A (311) slab of LiPdBe4 [F-43m, No. 216] was studied in DFT (r2SCAN), where its surface energy per unit area equals 2.00 J/m².

Within DFT (r2SCAN), La4Ag3Au [Pmm2, No. 25] is found to have an interband contribution to ε2 at 0.5 eV of 83, an interband contribution to ε2 at 0.75 eV of 48, an interband contribution to ε2 at 1 eV of 39, an interband contribution to ε2 at 1.25 eV of 29, an interband contribution to ε2 at 1.5 eV of 20 and an interband contribution to ε2 at 2 eV of 9.4.

Within DFT (PBEsol), BaRhCoSb2 [I-4m2] is found to have a single-crystal elastic constant C13 of 53.70 GPa, a single-crystal elastic constant C33 of 66.77 GPa, a single-crystal elastic constant C44 of 34.86 GPa, a largest local spin magnetic moment μ_spin of 1.143 μB, a polycrystalline Poisson's ratio ν (Hill average) of 0.308 and a polycrystalline P-wave velocity of 3.653 km/s.

RhV2Te6 [C2/m, No. 12] was studied in r2SCAN+rVV10, where its electronic DOS at the Fermi energy equals 0.24 per eV per atom.

Within r2SCAN + SOC, SiAs4Te7 [P-3m1, No. 164] (remark: The undoped crystal's own electrons and holes change the coefficient by 10 μV/K or more up to 10¹⁹ per cm³ at 300 K, up to 10²⁰ at 600 K and up to 10²⁰ at 900 K, and the second set's often at heavier doping and lower temperature too. Those values, of which some even have their sign reversed, hang on the gap, and on giving electrons and holes the same relaxation time. r2SCAN usually makes a gap too narrow. HSE06 gives these bands a gap of 0.17 eV) is found to have a σaa/τ at zero doping and T = 300 K of 1.4 ×10¹⁸ per Ω m s.

A Mg-on-Nd substitution in PbFCl-type NdSF (at the chemical potential limit most favorable to the defect) was studied in r2SCAN with HSE06 band edges (remark: further charges may be stable), where its formation energy with the Fermi level at midgap equals 1.66 eV.

Within DFT (PBEsol), Mg2RuIn [P6_3/mmc, No. 194] is found to have an average DOS within approximately ±0.4 eV of the Fermi level of 0.533 states/eV per atom.

A Sn-on-Te substitution in P2Te2O9 [Cc, No. 9] (4a site (0.03, 0.47, 0.06), most favorable growth conditions for the defect) was studied in r2SCAN with HSE06 band edges (remark: further charges may be stable), where its charge-state 0 formation energy (EF at the VB maximum) equals 1.35 eV, its charge-state -1 formation energy (EF at the VB maximum) equals 4.56 eV and its charge-state -2 formation energy (EF at the VB maximum) equals 7.83 eV.

Within DFT (r2SCAN), YbAuIn2 [Cmcm, No. 63] is found to have a width of the photon-energy range with hyperbolic dispersion of 0.00 eV and a mean interband ε″ (800–2500 nm) of 40.

Within hybrid DFT (HSE06), Ag2MgI4 [Cmmm, No. 65] is found to have a calculated Eg^dir of 1.879 eV.

C9H14O6 [P2_1, No. 4] was studied in r2SCAN + SOC, where its valence-band spin-splitting energy equals 0.00 meV and its conduction band spin-splitting energy equals 0.00 meV.

Within r2SCAN+rVV10 and r2SCAN, K2NaGaP2 [Ibam] is found to have an αe of 1.44, a conduction-band polaron binding energy of 45 meV, a conduction-band polaron mass of 0.88 m₀ and a mean longitudinal optical phonon energy of 31 meV.

ScPd6In2 [P-62m, No. 189] was studied in DFT (PBEsol), where its incompressibility equals 148 GPa.

Ca2CoWO6 [P2_1/c, No. 14] was studied in r2SCAN+U, where its mean on-site interatomic force constant (IFC) for Ca equals 123 N/m, its mean on-site interatomic force constant (IFC) for Co equals 166 N/m, its mean on-site interatomic force constant (IFC) for W equals 625 N/m and its mean on-site interatomic force constant (IFC) for O equals 208 N/m.

Cs3TlBi2 [Ibam, No. 72] was studied in r2SCAN+rVV10, where its atomic volume equals 49.0 Å³/atom.

CaAl2SiO4(OH)4 [I41/a] (at 300 K) was studied in DFT (r2SCAN), where its v_median of heat-carrying phonons equals 3.8 km/s.

Within DFT (r2SCAN), EuGa2 [Imma] is found to have a total magnetic moment per atom of 2.36 μ_B/atom.

Within PET-MAD-S 1.6 (machine-learned potential), MgYCuZn [F-43m, No. 216] (in the MgScCuZn lattice) is found to have a frequency of the lowest Γ-point optical mode (negative values denote imaginary frequencies) of 124.7 cm^-1.

SrBi2Cu2O4Te2 [I4/mmm, No. 139] was studied in r2SCAN+rVV10, where its total DOS at the Fermi energy calculated with SOC equals 0.30 per eV per atom.

NpPuB4 [P6/mmm, No. 191] was studied in DFT (r2SCAN), where its ε at σ_max in tension equals 32 % and its σ_ideal (tension ∥ c) equals 33.87 GPa.

Within DFT (r2SCAN), SrPdH4 [Immm, No. 71] (strained +3% in shear between [001] and [100]) (remark: without LO-TO splitting) is found to have a maximum zone-center phonon frequency (no LO-TO splitting) of 1962 cm^-1.

Y3In2Al4 [C2/m, No. 12] was studied in DFT (r2SCAN), where its wavelength of the reflectance dip equals 580 nm and its reflectivity at the bottom of the spectral dip equals 52 %.

Ge3Sb2O9 [P6_3/m, No. 176] was studied in r2SCAN+rVV10, where its energy cost of exfoliation per unit area (ΔE_exf) equals 44.5 meV/Å².

calcium ferrite-type CaAl2O4 was studied in DFT (r2SCAN), where its principal component of the electric field gradient at the calcium site equals -2.52 ×10²¹ V/m², its asymmetry parameter of the electric field gradient at Ca equals 0.90, its size of the Ca NMR quadrupolar coupling CQ equals 2.48 MHz and its highest nuclear quadrupole resonance frequency of calcium equals 0.486 MHz.

Within DFT (r2SCAN), BaZn(TeO3)Cl2 [Pnma] is found to have a density-of-states mass of conduction electrons of 5.9 m₀, an electron effective density of states (Nc) at 300 K of 3.6e+20 cm⁻³, a spacing of the two lowest CBs of 0.00 eV, a hole effective mass of 9.5 m₀, a m*_DOS,h of 5.5 m₀ and an effective density of states in the valence band at 300 K of 3.2e+20 cm⁻³.

Within hybrid DFT (HSE06), a (100) slab of KZn(BH4)Cl2 [P2_1/m, No. 11] (terminated by half a plane of K over H and Cl, from the bulk band edges) is found to have a surface electron affinity of -0.05 eV.

Within DFT (r2SCAN), Sc3Mg3Pt2Au [P-62m, No. 189] is found to have a mean atoms-in-molecules (AIM) basin volume for Sc of 12.2 Å3, a mean atoms-in-molecules (AIM) basin volume for Mg of 6.4 Å3, a mean atoms-in-molecules (AIM) basin volume for Pt of 38.1 Å3 and a mean atoms-in-molecules (AIM) basin volume for Au of 41.1 Å3.

Within hybrid DFT (HSE06), Pt substituting for Co (next to 4 Co, 4 Ru and 4 Ta) in Ta2Ru3Co3 [P-4m2] (1 in 12) is found to have a ΔE_sub of -1.89 eV.

Within a thermal average over PBEsol's bands (fitted to HSE06's, with spin-orbit coupling), SbSe2 [C2/m] is found to have a hole transport effective mass m*σ from HSE06 bands of 0.297 m₀.

SrCoP [P4/nmm, No. 129] was studied in r2SCAN+rVV10, where its magnetization equals 0.096 T and its spin polarization of the density of states at the Fermi level equals 35 %.

Within r2SCAN+U, SrCrReO6 [P312, No. 149] is found to have a mh* (ab plane) of 4.5 m₀ and a c-axis hole effective mass of 30 m₀.

Pb4STe3 [R-3m, No. 166] ((0001)-plane biaxial strain: -1.5%) was studied in WC, where its calculated Eg^dir equals 0.468 eV.